First-principles data

LuBi(BO3)2 (R-3), Ni on Lu's site / r2SCAN with HSE06 band edges / no. of unpaired e⁻ (charge +1): 0.00 / no. of unpaired e⁻ (charge 0): 1 / no. of unpaired e⁻ (charge -1): 2
La3CuSiS7 (P63), Al_Si center / r2SCAN with HSE06 band edges (remark: further charges may be stable) / no. of unpaired e⁻ (charge 0): 1 / no. of unpaired e⁻ (charge -1): 0.00
2H-MoTe2, F_Te center / r2SCAN+rVV10 with HSE06 band edges / no. of unpaired e⁻ (charge +1): 0.00 / no. of unpaired e⁻ (charge 0): 1
chalcopyrite MgSnAs2, Sn_As center / r2SCAN+rVV10 with HSE06 band edges / no. of unpaired e⁻ (charge +1): 0.00 / no. of unpaired e⁻ (charge 0): 1 / no. of unpaired e⁻ (charge -1): 0.00
bixbyite In2O3 (Ia-3), C_O center / r2SCAN with HSE06 band edges / no. of unpaired e⁻ (charge +4): 0.00 / no. of unpaired e⁻ (charge +2): 2 / no. of unpaired e⁻ (charge +1): 1
ordered Ba0.5Ca0.5Te2 (P4/nbm), I_Te center / r2SCAN+rVV10 with HSE06 band edges / no. of unpaired e⁻ (charge 0): 1 / no. of unpaired e⁻ (charge -1): 0.00
ZrS2 (P63mc), Ta_Zr center / r2SCAN+rVV10 with HSE06 band edges (remark: further charges may be stable) / no. of unpaired e⁻ (charge +1): 0.00 / no. of unpaired e⁻ (charge 0): 1
In3GaN4 (Cm), N on In's site, site 2a at 0 0 0 / r2SCAN with HSE06 band edges (remark: further charges may be stable) / no. of unpaired e⁻ (charge +2): 0.00 / no. of unpaired e⁻ (charge +1): 1
beta-Ga2Se3 (Cc), interstitial Ga / r2SCAN with HSE06 band edges / no. of unpaired e⁻ (charge +3): 0.00 / no. of unpaired e⁻ (charge +1): 0.00 / no. of unpaired e⁻ (charge 0): 1 / no. of unpaired e⁻ (charge -1): 0.00
wadsleyite (Mg2SiO4), N_O center, site multiplicity 8, Wyckoff letter h, frac. coords 0 0.01 0.26 / r2SCAN with HSE06 band edges / no. of unpaired e⁻ (charge +1): 2 / no. of unpaired e⁻ (charge 0): 1 / no. of unpaired e⁻ (charge -1): 0.00
h-BN (P63/mmc), Ca_B center / r2SCAN+rVV10 with HSE06 band edges / no. of unpaired e⁻ (charge +1): 2 / no. of unpaired e⁻ (charge 0): 1 / no. of unpaired e⁻ (charge -1): 0.00
zincblende BeS, substitutional vanadium impurity at the beryllium site / r2SCAN with HSE06 band edges / no. of unpaired e⁻ (charge +1): 2 / no. of unpaired e⁻ (charge 0): 3 / no. of unpaired e⁻ (charge -1): 4
ScInF4 (C2/c), H_i center / r2SCAN with HSE06 band edges / no. of unpaired e⁻ (charge +1): 0.00 / no. of unpaired e⁻ (charge 0): 1 / no. of unpaired e⁻ (charge -1): 0.00
TiGeO4 (Cmmm), interstitial Ge / r2SCAN with HSE06 band edges (remark: further charges may be stable) / no. of unpaired e⁻ (charge +4): 0.00 / no. of unpaired e⁻ (charge +3): 1
RbPt2S3 (R-3m), F_S center / r2SCAN with HSE06 band edges / no. of unpaired e⁻ (charge +1): 0.00 / no. of unpaired e⁻ (charge 0): 1 / no. of unpaired e⁻ (charge -1): 0.00
Na3SmBr6 (R-3), V_Br center / r2SCAN+rVV10 with HSE06 band edges / no. of unpaired e⁻ (charge +1): 0.00 / no. of unpaired e⁻ (charge 0): 1 / no. of unpaired e⁻ (charge -1): 0.00
Ca2Ge (Fm-3m), Li on Ca's site / r2SCAN with HSE06 band edges / no. of unpaired e⁻ (charge 0): 1 / no. of unpaired e⁻ (charge -1): 0.00
Sr2InTaO6 (C2/m), V_In center / r2SCAN with HSE06 band edges (remark: further charges may be stable) / no. of unpaired e⁻ (charge +3): 0.00 / no. of unpaired e⁻ (charge +2): 1 / no. of unpaired e⁻ (charge +1): 0.00 / no. of unpaired e⁻ (charge -3): 0.00
Ca3SbBO3 (P63/mmc), Ca vacancy, site 4f at 1/3 2/3 0.61 / r2SCAN with HSE06 band edges (remark: further charges may be stable) / no. of unpaired e⁻ (charge -1): 1 / no. of unpaired e⁻ (charge -2): 0.00
Ag4SiO4 (P42/n), interstitial Ag / r2SCAN with HSE06 band edges / no. of unpaired e⁻ (charge +1): 0.00 / no. of unpaired e⁻ (charge 0): 1
Zr3O3N2 (Cmcm), O vacancy, site 8f at 0 0.04 0.12 / r2SCAN with HSE06 band edges (remark: further charges may be stable) / no. of unpaired e⁻ (charge +2): 0.00 / no. of unpaired e⁻ (charge +1): 1 / no. of unpaired e⁻ (charge 0): 0.00
Pb5Ti5O14 (P1), F_O center, at (0.42, 0.78, 0.89), Wyckoff 1a / r2SCAN with HSE06 band edges (remark: further charges may be stable) / no. of unpaired e⁻ (charge +1): 0.00 / no. of unpaired e⁻ (charge 0): 1
Sr2ZrO4 (Pbam), Li_Sr center / r2SCAN with HSE06 band edges / no. of unpaired e⁻ (charge +1): 0.00 / no. of unpaired e⁻ (charge 0): 1 / no. of unpaired e⁻ (charge -1): 0.00
Zn2MoO4(TeO3) (P21), Mo_Te center / r2SCAN with HSE06 band edges / no. of unpaired e⁻ (charge +2): 0.00 / no. of unpaired e⁻ (charge +1): 1 / no. of unpaired e⁻ (charge 0): 2